| Crystal | Space group | Method | Remark | Result |
|---|---|---|---|---|
| NbHf3C4 | Pmmm, #47 | DFT (LDA) | - | N(E) within ~0.2 eV of E_F 0.224 states/eV per atom |
| In2TeSe2 | I41md, #109 | r2SCAN and r2SCAN+rVV10 | signs depend on the cell's orientation | electronic contribution to the Pockels coefficient r33 -1.95 pm/V; electronic contribution to the Pockels coefficient r51 0.44 pm/V; electronic contribution to the Pockels coefficient r13 0.41 pm/V |